First-principles data

r2SCAN+U run on monoclinic MnAuO3 in P2_1/m finished: modulus of rigidity = 41.8 GPa, elastic modulus = 108 GPa, Poisson's ratio = 0.29, density = 7.65 g/cm³, hydrostatic bulk modulus = 75.9 GPa, universal elastic anisotropy index = 5.4